Calculated properties

Crystal	Symmetry	Theory	Result
Pt2CuIn	P4/mmm	r2SCAN	interband ε2 (3 eV) 12; interband ε2 (5 eV) 6.1
monoclinic Ir3 Rh3 W2	Pm	r2SCAN	interband ε2 (0.5 eV) 55; interband ε2 (0.75 eV) 47; interband ε2 (1 eV) 36; interband ε2 (1.25 eV) 31; interband ε2 (1.5 eV) 32; interband ε2 (2 eV) 38
monoclinic Nb3 Ta3 Ti1	P2₁/m	r2SCAN	interband ε2 (0.5 eV) 134; interband ε2 (0.75 eV) 44; interband ε2 (1 eV) 22; interband ε2 (1.25 eV) 16; interband ε2 (1.5 eV) 13; interband ε2 (2 eV) 10
tetragonal Au4 Zn3	I4/mmm	r2SCAN	interband ε2 (0.5 eV) 104; interband ε2 (0.75 eV) 64; interband ε2 (1 eV) 42; interband ε2 (1.25 eV) 29; interband ε2 (1.5 eV) 16; interband ε2 (2 eV) 7.4
tetragonal Mg1 P2 Pt7 Sb2	I4/mmm	r2SCAN	interband ε2 (0.5 eV) 82; interband ε2 (0.75 eV) 50; interband ε2 (1 eV) 45; interband ε2 (1.25 eV) 36; interband ε2 (1.5 eV) 27; interband ε2 (2 eV) 33
cubic Ga1 Mg23 Y6	Fm3̄m	r2SCAN	interband ε2 (0.5 eV) 114; interband ε2 (0.75 eV) 75; interband ε2 (1 eV) 55; interband ε2 (1.25 eV) 34; interband ε2 (1.5 eV) 21; interband ε2 (2 eV) 22
cubic Au1 S4 Ti2	Fd3̄m	r2SCAN	interband ε2 (3 eV) 7.3; interband ε2 (5 eV) 8.6
orthorhombic Ag3 Ba1 Sn1	Imma	r2SCAN	interband ε2 (0.5 eV) 27; interband ε2 (0.75 eV) 34; interband ε2 (1 eV) 38; interband ε2 (1.25 eV) 26; interband ε2 (1.5 eV) 19; interband ε2 (2 eV) 12
YScCu2Ge2	P-3m1	r2SCAN	interband ε2 (3 eV) 9.5; interband ε2 (5 eV) 10
tetragonal Fe7 Ir1	I4/mmm	r2SCAN	interband ε2 (3 eV) 17; interband ε2 (5 eV) 6.5
tetragonal Ge2 Ir1 La1 Rh1	I4̄m2	r2SCAN	interband ε2 (3 eV) 14; interband ε2 (5 eV) 9.0
hexagonal Ho7 Rh3	P6₃mc	r2SCAN	interband ε2 (0.5 eV) 97; interband ε2 (0.75 eV) 59; interband ε2 (1 eV) 34; interband ε2 (1.25 eV) 30; interband ε2 (1.5 eV) 26; interband ε2 (2 eV) 17